Simulation summary

r2SCAN gives Bi6 F8 O5 in P1 a stiffness coefficient c45 of -3.6 GPa, a stiffness coefficient c46 of -1.2 GPa and a stiffness coefficient c56 of -0.9 GPa.